DFT results

Within r2SCAN, trigonal CuMgLaP2 (P3m1) (300 K) is found to have a lattice thermal conductivity (a) of 2.5 W/(m K), a lattice thermal conductivity (b) of 2.5 W/(m K) and a lattice thermal conductivity (c) of 1.2 W/(m K).